Calculated properties

* hexagonal CuGaHf (P6_3/mmc): DFT-r2SCAN shear modulus 80.0 GPa, elastic modulus 202 GPa, Poisson's ratio 0.26, mass density 10.8 g/cc, bulk modulus B 140 GPa, AU 0.23